DFT results

According to r2SCAN+rVV10, CrSbS₂ (Pc) has a main component Vzz of the EFG tensor at Cr of -0.77 ×10²¹ V/m², an electric field gradient asymmetry η at the chromium nucleus of 0.55, a magnitude of e²qQ/h at the Cr site of 2.80 MHz, a max. NQR freq. (Cr) of 1.47 MHz, a main component Vzz of the EFG tensor at Sb of 34.3 ×10²¹ V/m² and an electric field gradient asymmetry η at the antimony nucleus of 0.11.
According to r²SCAN, Al₅Ge (aluminum germanide) (Cmmm) has a main component Vzz of the EFG tensor at Ge of 0.96 ×10²¹ V/m², an electric field gradient asymmetry η at the germanium nucleus of 0.06, a magnitude of e²qQ/h at the Ge site of 4.53 MHz and a max. NQR freq. (Ge) of 0.754 MHz.
At the r²SCAN level, Ir₂LaGeP (P4/nmm) shows a main component Vzz of the EFG tensor at La of 6.05 ×10²¹ V/m², an electric field gradient asymmetry η at the lanthanum nucleus of 0.00, a magnitude of e²qQ/h at the La site of 30.1 MHz, a max. NQR freq. (La) of 6.46 MHz, a main component Vzz of the EFG tensor at Ge of -6.83 ×10²¹ V/m² and an electric field gradient asymmetry η at the germanium nucleus of 0.00.
According to r²SCAN, Sr₂PtGe (strontium platinum germanide) (P2₁/m) has a main component Vzz of the EFG tensor at Ge of 3.91 ×10²¹ V/m², a magnitude of e²qQ/h at the Ge site of 18.5 MHz and a max. NQR freq. (Ge) of 3.04 MHz.
According to r²SCAN, V₅Mn₆Ge (vanadium manganese germanide) (Cmmm) has a main component Vzz of the EFG tensor at Ge of 1.41 ×10²¹ V/m², an electric field gradient asymmetry η at the germanium nucleus of 0.16, a magnitude of e²qQ/h at the Ge site of 6.70 MHz and a max. NQR freq. (Ge) of 1.11 MHz.
At the r2SCAN+rVV10 level, RbK2MgCl5 (Immm) shows a main component Vzz of the EFG tensor at Rb of 2.53 ×10²¹ V/m², an electric field gradient asymmetry η at the rubidium nucleus of 0.53, a magnitude of e²qQ/h at the Rb site of 8.18 MHz, a max. NQR freq. (Rb) of 4.28 MHz, a main component Vzz of the EFG tensor at K of -1.28 ×10²¹ V/m² and an electric field gradient asymmetry η at the potassium nucleus of 0.24.
At the r2SCAN+U level, TmCrO3 (Pnma) shows a main component Vzz of the EFG tensor at Cr of 0.86 ×10²¹ V/m², an electric field gradient asymmetry η at the chromium nucleus of 0.31, a magnitude of e²qQ/h at the Cr site of 3.11 MHz and a max. NQR freq. (Cr) of 1.58 MHz.
At the r2SCAN+U level, Cs2RbMnF6 (I4/m) shows a main component Vzz of the EFG tensor at Cs of 2.58 ×10²¹ V/m², an electric field gradient asymmetry η at the cesium nucleus of 0.00, a magnitude of e²qQ/h at the Cs site of 0.214 MHz, a max. NQR freq. (Cs) of 0.046 MHz, a main component Vzz of the EFG tensor at Rb of -2.38 ×10²¹ V/m² and an electric field gradient asymmetry η at the rubidium nucleus of 0.00.